Ca$_{2}$LuO$_{6}$Ru [P4$_{2}$/n, tetragonal] by r2SCAN meta-GGA → total spin moment 0.00 μB per formula unit
MnFe4Al3 [P4/mmm] by r2SCAN meta-GGA (remark: the magnetic order is undecided) → total spin moment 4.02 μB per formula unit